DFT results

orthorhombic DyRuSi₂ [Cmcm, no. 63]
functional: r²SCAN
remark: 4f moments left out
total spin moment: 0.00 μB/formula unit

rhombohedral Ag₂CoGe₂Te₅ [R3̄m, no. 166]
functional: r²SCAN+rVV10
total spin moment per formula unit: 0.00 μB

tetragonal KNb₇Bi₂ [P4/nmm, no. 129]
functional: r²SCAN+rVV10
magnetic moment: 0.00 μB per formula unit

LiTiHF6 [P1]
functional: r²SCAN
total spin moment: 0.00 μB/formula unit

cubic FeBe₃ [Pm3̄m, no. 221]
functional: GGA-PBE
total magnetic moment per formula unit: 1.59 Bohr magnetons

orthorhombic TiTa₃V₈B₈C₄ [Cmmm, no. 65]
functional: GGA-PBEsol
net magnetic moment: 0.00 μB/formula unit

orthorhombic MgZnO₂ [Pmc2₁, no. 26]
functional: r²SCAN
total magnetic moment: 0.00 μB per formula unit

hexagonal GdF₃ [P6₃/mmc, no. 194]
functional: mBEEF
magnetic moment: 7.0 μB per formula unit

rhombohedral Co₅PdPt₂ [R3m, no. 160]
functional: GGA-PBEsol
remark: another spin order may be lower
total spin moment: 9.24 μB per formula unit

monoclinic Li₄WO₅ [C2/m, no. 12]
functional: r²SCAN+U
total magnetic moment: 0.00 μB/formula unit

tetragonal Rh₅Cu [P4/mmm, no. 123]
functional: vdW-DF-cx
total magnetization: 0.00 μB per formula unit

rhombohedral LaScAs₂ [R3̄m, no. 166]
functional: GGA-PBE
net magnetic moment: 0.00 μB per formula unit